Computed values

| crystal | symmetry | case | theory | remark | result |
|---|---|---|---|---|---|
| Ca₂LaIn₉ | No. 123 | - | DFT-r2SCAN | - | unscreened plasma energy of the conduction electrons 5.86 eV; smallest principal value of unscreened ħω_p 5.50 eV; lowest plasmon frequency 11.62 eV; plasmonic FOM (−Re ε/Im ε) at 633 nm 1.4; fraction of incident sunlight absorbed by an opaque specimen 21 %; daylight transmittance of a 10 nm film 22 % |
| MnSn₂I₆ | No. 162 | - | r²SCAN+U+rVV10 | - | largest on-site spin moment (sphere-integrated) 4.64 Bohr magnetons |
| Al₃NiS₆ | No. 148 | - | DFT-HSE06 | - | maximum local spin moment 1.304 Bohr magnetons |
| BaMg₂IrGe | No. 123 | - | DFT-r2SCAN | - | Ba atomic magnetic moment μ(Ba) 0.08 Bohr magnetons; Ir atomic magnetic moment μ(Ir) 0.11 Bohr magnetons |
| Sc₄Co₃Ga₁₆ | No. 123 | - | DFT-r2SCAN | - | Ga 4p PDOS per atom integrated over occupied states 2.2; Ga 4p-band center vs. EF (occupied states) -3.87 eV |
| Na₂CoCl₄ | No. 62 | - | DFT-HSE06 | - | calculated bandgap 4.71 eV |
| YSeF | No. 11 | Fᵢ | r²SCAN with HSE06 band edges | further charges may be stable | (-/+) thermodynamic transition level above the valence band edge 0.72 eV; (-/+) thermodynamic transition level below the conduction band edge 2.33 eV |
| ordered LaAs₂O₄Br₀.₅Cl₀.₅ | No. 139 | - | DFT-r2SCAN | - | calculated direct band gap 1.155 eV |
| YCuS₂ | No. 156 | constrained to the YCuSe₂ lattice | PET-OMAD-S (machine-learned potential) | - | min. optical phonon freq. at Γ (imag. as negative) 57.50 1/cm |
| UNH | No. 166 | - | DFT-r2SCAN | - | H 1s PDOS per atom integrated over occupied states 1.1; H 1s-band center vs. EF (occupied states) -4.42 eV |
| CoPt₃Te₈ | No. 12 | - | r²SCAN+rVV10 | - | electric field gradient (EFG) Vzz at cobalt nuclei 2.05 ×10²¹ V/m²; electric field gradient asymmetry η at the cobalt nucleus 0.20; abs(CQ) for Co 20.8 MHz; highest Co NQR frequency 4.44 MHz |
| LaMg₂Ge₂ | No. 123 | - | DFT-r2SCAN | - | average Bader volume of La 24.4 Å³; average Bader volume of Mg 8.8 Å³; average Bader volume of Ge 35.1 Å³ |